{"formula": "titanium vanadium nitride (TiVN2)", "sg": "P4/mmm", "case": "Ti 2p core-level photoemission, reference: titanium, in space group 194", "xc": "DFT (r2SCAN)", "core-level binding energy referenced to the Fermi level [eV]": 455.09, "core-level shift [eV]": 1.29, "initial-state contribution to the core-level shift [eV]": 1.28, "relaxation contribution to the binding energy shift [eV]": 0.00}
{"formula": "CaNi5", "sg": "P6/mmm", "case": "Ca 2p core level, reference: calcium, in space group 225", "xc": "DFT (r2SCAN)", "core-level binding energy referenced to the Fermi level [eV]": 344.43, "core-level shift [eV]": -1.77, "initial-state contribution to the core-level shift [eV]": -2.55, "relaxation contribution to the binding energy shift [eV]": 0.78}
{"formula": "molybdenum boride (MoB)", "sg": "I4_1/amd", "case": "Mo 3d core-level photoemission, reference: molybdenum, in space group 229", "xc": "DFT (r2SCAN)", "core-level binding energy referenced to the Fermi level [eV]": 228.12, "core-level shift [eV]": 0.22, "initial-state contribution to the core-level shift [eV]": 0.31, "relaxation contribution to the binding energy shift [eV]": -0.09}